First-principles data

[r²SCAN] Rb₄AgAu₄Zn (C2/m, #12): unit cell volume = 663.8 Å³, number of atoms in the cell = 20
[DFT-LDA] KAgPdBr₄ (Pmmm, #47): cell volume = 187.2 Å³, number of formula units Z = 1
[PET-OMat-S (machine-learned potential)] AuCuSn₂ (Imm2, #44): cell volume (Z = 4) = 347.3 Å³
[MACE-MPA-0 (machine-learned potential)] Pd3HfSe5 (R3): conventional cell volume (hexagonal axes, 27 atoms) = 548.9 Å³
[GGA-PBEsol] Ag3Zn (Pm-3m): volume of the conventional unit cell = 63.95 Å³, number of atoms in the cell = 4
[HSE06+D3(BJ)] BiAlO₃ (R3̄, #148): unit cell volume (hexagonal axes) = 406.8 Å³, number of atoms in the cell = 30
[r2SCAN+U] CsCrV₂O₇ (P2/c, #13): unit cell volume (22 atoms) = 293.3 Å³
[r²SCAN] Al₂Hf₃N₅ (C2/m, #12): unit-cell volume = 208.4 Å³, number of formula units Z = 2
[r²SCAN] CaCu₂P₂ (I4/mmm, #139): cell volume V = 155.2 Å³, number of atoms in the cell = 10, volume per atom = 15.52 Å³
[r²SCAN] Pd₂AlGe (Fm3̄m, #225): cell volume = 235.8 Å³, number of formula units Z = 4, volume per atom = 14.74 Å³
[PET-OMAD-S (machine-learned potential)] Sn2GeSi3N8 (Pm): cell volume = 176.7 Å³, number of formula units Z = 1
[GGA-PBEsol] Rb₂MnCl₄ (I4/mmm, #139) (remark: not the ground state): unit cell volume = 398.2 Å³, number of atoms in the cell = 14